DFT results

Calculations on p-type transport in TbAuSn (P63mc, hexagonal) with hybrid DFT (HSE06) yield a highest power factor over relaxation time (300 K) of 0.65 ×10¹⁰ W/(m K² s), a highest power factor over relaxation time (600 K) of 1.7 ×10¹⁰ W/(m K² s) and a highest power factor over relaxation time (900 K) of 3.8 ×10¹⁰ W/(m K² s).

Calculations on electrons in FeAl3 (P42/mnm) with r²SCAN + SOC (remark: The undoped crystal's own electrons and holes change the coefficient by 10 μV/K or more up to 10¹⁸ per cm³ at 300 K, up to 10²⁰ at 600 K and up to 10²⁰ at 900 K, and the second set's often at heavier doping and lower temperature too. Those values, of which some even have their sign reversed, hang on the gap, and on giving electrons and holes the same relaxation time. HSE06 gives these bands a gap of 0.65 eV) yield a highest power factor over relaxation time (300 K) of 7.1 ×10¹⁰ W/(m K² s), a highest power factor over relaxation time (600 K) of 23 ×10¹⁰ W/(m K² s) and a highest power factor over relaxation time (900 K) of 39 ×10¹⁰ W/(m K² s).